DFT results

Formula	Symmetry	Theory	Result
Sb4Se2STe3	Cm	DFT-PBEsol	unit cell volume 560.5 Å³; number of formula units Z 2; volume per atom 28.03 Å³
CoFe3Sc3SnO12	P63mc	r²SCAN+U	conventional cell volume 453.2 Å³; number of atoms in the cell 40
Li4MnTe4	I-42m	DFT-HSE06	volume of the unit cell (18 atoms) 509.5 Å³
hexagonal close-packed elemental barium	-	DFT-PBEsol	conventional cell volume (2 atoms) 116.7 Å³; volume per atom 58.34 Å³
Ti4ZnN2	Cmcm	DFT-r2SCAN	unit cell volume (28 atoms) 343.3 Å³
lead(II) metavanadate	C2/m	DFT-PBEsol	cell volume V 282.1 Å³; number of atoms in the cell 18
Sr3Ga2O6	I4/mmm	TM	unit-cell volume 302.1 Å³; number of atoms in the cell 22
KNaCdO2	C2/c	DFT-r2SCAN	volume of the conventional unit cell (20 atoms) 343.0 Å³
LuAu2Zn	Fm-3m	DFT-r2SCAN	unit cell volume (16 atoms) 297.9 Å³
BaNi5Ga3	P63/mmc	DFT-r2SCAN	cell volume V 280.8 Å³; number of formula units Z 2
RbVOBr4	C2	DFT-r2SCAN	unit-cell volume (14 atoms) 416.6 Å³
In2GaAlSb4	Pmm2	PET-MAD-S 1.6 (machine-learned potential)	unit cell volume 256.2 Å³; number of atoms in the cell 8
gold	Im-3m	PW91	unit cell volume 36.62 Å³; number of atoms in the cell 2
TaS2H	R3m	MACE-MPA-0+D3(BJ) (machine-learned potential)	conventional cell volume (hexagonal axes, 12 atoms) 178.2 Å³
tetragonal thallium monosulfide	I4/mcm	DFT-r2SCAN	unit cell volume 427.7 Å³; number of atoms in the cell 16
Yb7Au3	P63mc	DFT-r2SCAN	conventional cell volume 568.8 Å³; number of atoms in the cell 20
RhAuPb4	I422	DFT-PBEsol	cell volume V 279.1 Å³; number of formula units Z 2
PbZnTe2	P63mc	PET-OMat-S+D3(BJ) (machine-learned potential)	cell volume V 272.7 Å³; number of atoms in the cell 8
MgAlInTiN4	P3m1	DFT-PBE	unit cell volume 98.72 Å³; number of atoms in the cell 8; volume per atom 12.34 Å³
Mg4Au4Cd3Ga	P-43m	MACE-MPA-0 (machine-learned potential)	conventional cell volume (Z = 1) 270.7 Å³
Rh2Cu7	P-31m	SevenNet-l3i5 (machine-learned potential)	volume of the unit cell 113.4 Å³; number of atoms in the cell 9
EuGa2Se4	Fddd	DFT-r2SCAN	conventional cell volume 5918 Å³; number of formula units Z 32
TiWO5	Pmc21	DFT-PBEsol	volume of the conventional unit cell (Z = 2) 222.3 Å³
Y2ScGaN4	R-3m	DFT-PBEsol	volume of the conventional unit cell (hexagonal axes) 294.3 Å³; number of atoms in the cell 24